Crystal  Symmetry  Case  Theory  Remark  Result  lab value
C10H8Cl4O6Pb  C2/c, #15  -  r2SCAN+rVV10  -  electrons per atom (filled shells, C 2p) 2.5; band centre from the valence band top (filled shells, C 2p) -5.27 eV; electrons per atom (filled shells, O 2p) 4.7; band centre from the valence band top (filled shells, O 2p) -3.38 eV; electrons per atom (filled shells, Cl 3p) 5.0; band centre from the valence band top (filled shells, Cl 3p) -3.14 eV  -
MgGaON  Pca21, #29  -  DFT-HSE06  -  volume 11.7 Å³/atom  -
EuFeO3  Pnma, #62  (100) surface, 10.7 Å thick film  DFT-HSE06  not the ground state; doubtful: the run may have ended in a false, metastable or unconverged electronic or spin state  work function 4.78 eV  -
AuSbSe  Cm, #8  -  r2SCAN+rVV10  -  colour CIELAB (L*) 81; colour CIELAB (a*) -1; colour CIELAB (b*) 2; colour CIELAB (C*) 2  -
BaCu4Al2  I4/mcm, #140  -  DFT-r2SCAN  -  states at the Fermi level 0.49 per eV per atom  -
Na(H3PO4)(H2PO4)  P21/c  (001) surface, ending in H (out of HO2) over O (out of PO), H, O, P (out of PO), 2 O (out of HO2) and HO2  DFT-r2SCAN  -  outer atoms move out from slab middle (H) 0.06 Å  -
Mn2Ru4GaGe  R-3m, #166  -  DFT-r2SCAN  -  interband ε2 (3 eV) 21; interband ε2 (5 eV) 7.7  -
Y5PdIn4  P4/mmm, #123  -  DFT-r2SCAN  -  states at the Fermi level per eV per atom of its element (Y 4d) 0.71; states at the Fermi level per eV per atom of its element (Pd 4d) 0.19; states at the Fermi level per eV per atom of its element (In 5s) 0.044; states at the Fermi level per eV per atom of its element (In 5p) 0.27  -
Ge3C  P-6m2, #187  -  DFT-HSE06  -  calculated band gap 0.00 eV  -
Nb2Mo4Al3C3  C2/c, #15  -  DFT-r2SCAN  -  states at the Fermi level 0.63 per eV per atom  -
Mo0.25W0.75S2 on HgI2  -  -  r2SCAN+rVV10 with HSE06 band edges  -  electron barrier from the lower sheet into the upper -0.0309 eV  -
PrFe2Si2  I4/mmm, #139  -  DFT-r2SCAN  4f moments left out  log moment slope with log volume 0.65; hydrostatic bulk modulus 118 GPa  -
Ir3Si  I4/mcm  -  the RPA on formation and cohesion (on r2SCAN's orbitals)  -  cohesive energy by the RPA 6.90 eV per atom; formation energy by the RPA -0.353 eV per atom  formation enthalpy = -36.7 kcal/mol (298 K)
Cu5Au6Ga  P2/m  -  DFT-r2SCAN  -  states at Fermi level with spin-orbit coupling 0.29 per eV per atom  -
formic acid (CH2O2)  Pna21  -  r2SCAN+rVV10  -  mean electron mass 3.10 m_e  -
Ba3Sc2Bi4  C2/m, #12  -  r2SCAN+rVV10 shifted to the HSE06 gap  -  refractive index at long wavelengths 3.41; electronic permittivity 11.7; refractive index at 589 nm 3.49; birefringence at long wavelengths 0.400; birefringence at 589 nm 0.475; onset of direct absorption at 1 per μm 0.90 eV  -